DFT results

formula & space group & system & method & electronic heat capacity coefficient γ [mJ/(mol K²)] \\
\hline
NbPtSi2 & P4/nmm & on the lattice of NbNiSi2 & PBEsol+DMFT & 4.968 \\